{"formula": "CuPt-ordered InAlP2", "sg": "R3m", "xc": "DFT (r2SCAN)", "unit-cell volume (hexagonal axes) [Å³]": 276.4, "number of formula units Z": 3}
{"formula": "Ac₇CoN₂", "sg": "#164", "xc": "DFT (r2SCAN)", "unit-cell volume (Z = 2) [Å³]": 656.0}
{"formula": "AuLi", "sg": "I41/amd", "xc": "DFT (PBEsol)", "unit-cell volume (8 atoms) [Å³]": 120.6}
{"formula": "Ca₄HfN₄", "sg": "#2", "xc": "HSE06+D3", "unit-cell volume (18 atoms) [Å³]": 290.5}
{"formula": "HfTaNb₂C₄", "sg": "#119", "xc": "PET-OMAD-S (machine-learned potential)", "unit-cell volume (Z = 2) [Å³]": 180.2}
{"formula": "Pb₂P₃O₁₀", "sg": "#8", "xc": "r2SCAN+rVV10", "unit-cell volume (30 atoms) [Å³]": 389.7, "volume per atom [Å³]": 12.99}
{"formula": "K₂Cu", "sg": "#191", "xc": "DFT (PBEsol)", "unit-cell volume [Å³]": 103.3, "number of atoms in the cell": 3, "volume per atom [Å³]": 34.43}
{"formula": "Cu₂GaAlO₄", "sg": "#187", "xc": "r2SCAN+D4", "unit-cell volume [Å³]": 164.7, "number of formula units Z": 2}
{"formula": "HfRu₂Sb", "sg": "#123", "xc": "DFT (r2SCAN)", "unit-cell volume (4 atoms) [Å³]": 66.46}
{"formula": "PbAl2SnO6", "sg": "Amm2", "xc": "BLYP", "unit-cell volume (Z = 2) [Å³]": 247.2}
{"formula": "Nb12Fe2PdRu", "sg": "Fm-3", "xc": "OFR2", "unit-cell volume [Å³]": 1049, "number of atoms in the cell": 64}
{"formula": "Ba₂HfO₄", "sg": "#139", "xc": "PW91", "unit-cell volume (14 atoms) [Å³]": 238.6}
{"formula": "Ag₄LiI₅", "sg": "#166", "xc": "DFT (r2SCAN)", "unit-cell volume (hexagonal axes) [Å³]": 856.1, "number of formula units Z": 3}
{"formula": "AuAg2In3", "sg": "Amm2", "xc": "SevenNet-0 (machine-learned potential)", "unit-cell volume [Å³]": 258.0, "number of formula units Z": 2}
{"formula": "Ni₃AgAs₃", "sg": "#12", "xc": "r2SCAN+rVV10", "unit-cell volume (140 atoms) [Å³]": 2037}
{"formula": "SrMgPdSi₂", "sg": "#22", "xc": "hybrid DFT (HSE06)", "unit-cell volume [Å³]": 394.7, "number of atoms in the cell": 20}
{"formula": "MoCu", "sg": "#51", "xc": "vdW-DF3-opt1", "unit-cell volume (4 atoms) [Å³]": 53.74}
{"formula": "Ca₇Mg₅Te₄O₂₄", "sg": "#3", "xc": "DFT (r2SCAN)", "unit-cell volume (40 atoms) [Å³]": 462.4}
{"formula": "Al₂B₄N₃P₃", "sg": "#21", "xc": "DFT (r2SCAN)", "unit-cell volume [Å³]": 245.4, "number of formula units Z": 2}
{"formula": "Nb₃TiMo₄", "sg": "#123", "xc": "r2SCAN+rVV10", "unit-cell volume [Å³]": 130.5, "number of formula units Z": 1, "volume per atom [Å³]": 16.32}
{"formula": "Zr₄FeCu₃", "sg": "#123", "xc": "DFT (r2SCAN)", "remark": "doubtful", "unit-cell volume [Å³]": 137.1, "number of formula units Z": 1, "volume per atom [Å³]": 17.14}
{"formula": "Li₂La₃Rh₇", "sg": "#166", "xc": "DFT (r2SCAN)", "unit-cell volume (hexagonal axes) [Å³]": 638.3, "number of formula units Z": 3}
{"formula": "SrZnGa₂", "sg": "#63", "xc": "DFT (r2SCAN)", "unit-cell volume [Å³]": 339.5, "number of atoms in the cell": 16}
{"formula": "Ta₈Sn", "sg": "#12", "xc": "DFT (r2SCAN)", "unit-cell volume [Å³]": 330.7, "number of atoms in the cell": 18, "volume per atom [Å³]": 18.37}